DFT results

CaLaIn2 [I4/mmm]; DFT-PBE; cell volume (Z = 4): 479.2 Å³
CuCo<sub>4</sub>Ni<sub>3</sub> [P-4m2]; MACE-MPA-0 (machine-learned potential); volume of the conventional unit cell (Z = 1): 88.80 Å³; volume per atom: 11.10 Å³
SrRu<sub>2</sub>P<sub>2</sub> [I4/mmm]; DFT-PBE; unit cell volume (Z = 2): 186.0 Å³
SrCa<sub>3</sub>Cd<sub>4</sub>P<sub>6</sub> [Cm]; DFT-HSE06; unit-cell volume: 642.2 Å³; number of formula units Z: 2